{"formula": "PaAcPb₂Se₆", "sg": "No. 146", "xc": "r2SCAN+rVV10", "mean Bader charge (Pb) [e]": 1.00, "mean Bader charge (Ac) [e]": 2.04, "mean Bader charge (Pa) [e]": 2.19, "mean Bader charge (Se) [e]": -1.04}
{"formula": "BiSrBS₄", "sg": "No. 12", "xc": "r2SCAN+rVV10", "mean Bader charge (Sr) [e]": 1.59, "mean Bader charge (Bi) [e]": 1.30, "mean Bader charge (B) [e]": 1.81, "mean Bader charge (S) [e]": -1.18}
{"formula": "LiTeF₅", "sg": "No. 9", "xc": "r²SCAN", "mean Bader charge (Li) [e]": 0.92, "mean Bader charge (Te) [e]": 2.79, "mean Bader charge (F) [e]": -0.74}
{"formula": "Au₆Sr₂GeSi", "sg": "No. 59", "xc": "r²SCAN", "mean Bader charge (Sr) [e]": 1.50, "mean Bader charge (Au) [e]": -0.73, "mean Bader charge (Ge) [e]": 0.33, "mean Bader charge (Si) [e]": 1.05}
{"formula": "Al₄Ag₂La₃", "sg": "No. 12", "xc": "r²SCAN", "mean Bader charge (La) [e]": 1.34, "mean Bader charge (Ag) [e]": -1.28, "mean Bader charge (Al) [e]": -0.36}
{"formula": "W2TeSe2S", "sg": "P3m1", "xc": "r2SCAN+rVV10", "mean Bader charge (W) [e]": 1.13, "mean Bader charge (Te) [e]": -0.31, "mean Bader charge (Se) [e]": -0.59, "mean Bader charge (S) [e]": -0.76}
{"formula": "ReTl₂Cl₅F", "sg": "No. 107", "xc": "r2SCAN+rVV10", "mean Bader charge (Tl) [e]": 0.81, "mean Bader charge (Re) [e]": 1.94, "mean Bader charge (Cl) [e]": -0.57, "mean Bader charge (F) [e]": -0.69}
{"formula": "Ir₂CaBa₃O₉", "sg": "No. 164", "xc": "r²SCAN", "mean Bader charge (Ba) [e]": 1.59, "mean Bader charge (Ca) [e]": 1.56, "mean Bader charge (Ir) [e]": 2.01, "mean Bader charge (O) [e]": -1.15}
{"formula": "NpGa₂InI₆", "sg": "No. 146", "xc": "r2SCAN+U", "mean Bader charge (In) [e]": 0.68, "mean Bader charge (Ga) [e]": 0.58, "mean Bader charge (Np) [e]": 1.84, "mean Bader charge (I) [e]": -0.61}
{"formula": "MnK₃Cl₇", "sg": "No. 127", "xc": "r2SCAN+U+rVV10", "mean Bader charge (K) [e]": 0.88, "mean Bader charge (Mn) [e]": 1.66, "mean Bader charge (Cl) [e]": -0.62}
{"formula": "Sc8CSe3S4", "sg": "R-3m", "xc": "r²SCAN", "mean Bader charge (Sc) [e]": 1.64, "mean Bader charge (C) [e]": -2.38, "mean Bader charge (Se) [e]": -1.45, "mean Bader charge (S) [e]": -1.60}
{"formula": "SnGeTe₂", "sg": "No. 62", "xc": "r2SCAN+rVV10", "mean Bader charge (Sn) [e]": 0.63, "mean Bader charge (Ge) [e]": 0.42, "mean Bader charge (Te) [e]": -0.53}